Computed values

LAK gives NbW (Pm-3m, no. 221) a volume of the conventional unit cell (2 atoms) of 35.06 Å³.
r²SCAN predicts that ordered In1.5Ga0.5O3 (R-3, no. 148) has a volume of the conventional unit cell (hexagonal axes) of 732.0 Å³ and a number of atoms in the cell of 60.
GGA-PBE gives delta-WN (P-6m2, no. 187) a volume of the conventional unit cell (Z = 1) of 20.75 Å³ and a volume per atom of 10.37 Å³.
SevenNet-0 (machine-learned potential) gives Si3GeN4O2 (P1, no. 1) a volume of the conventional unit cell of 126.4 Å³ and a number of formula units Z of 1.
r²SCAN+rVV10 predicts that Cs2InBi (I41cd) has a volume of the conventional unit cell (64 atoms) of 2968 Å³ and a volume per atom of 46.37 Å³.
HSE predicts that CuNbN2 (R-3m) has a volume of the conventional unit cell (hexagonal axes, Z = 3) of 147.8 Å³.
r²SCAN gives alpha-Ge a volume of the conventional unit cell of 183.4 Å³ and a number of atoms in the cell of 8.
r²SCAN gives RuCo5 (Cmmm, no. 65) a volume of the conventional unit cell (12 atoms) of 138.3 Å³ and a volume per atom of 11.53 Å³.
r²SCAN+SOC gives WRh2 (I41/amd, no. 141) a volume of the conventional unit cell (24 atoms) of 343.2 Å³ and a volume per atom of 14.30 Å³.
GGA-PBEsol gives Hf4CN3 (R-3m, no. 166) a volume of the conventional unit cell (hexagonal axes) of 277.4 Å³ and a number of formula units Z of 3.
HISS+SOC predicts that Sr5CaAs4P2 (Amm2) has a volume of the conventional unit cell of 699.5 Å³, a number of formula units Z of 2 and a volume per atom of 29.15 Å³.
GGA-PBEsol gives ScZrRuIn (P4mm) a volume of the conventional unit cell of 75.61 Å³, a number of atoms in the cell of 4 and a volume per atom of 18.90 Å³.
HSE06+D3 gives AlSeI (Pca21, no. 29) a volume of the conventional unit cell (12 atoms) of 374.9 Å³ and a volume per atom of 31.24 Å³.
MS2 predicts that PrPt (Pnma) has a volume of the conventional unit cell of 190.2 Å³ and a number of atoms in the cell of 8.
GAM gives HfTi2Zn (P4/mmm) a volume of the conventional unit cell (Z = 1) of 72.55 Å³.
GGA-PBE gives delta-TiN a volume of the conventional unit cell of 77.27 Å³ and a number of atoms in the cell of 8.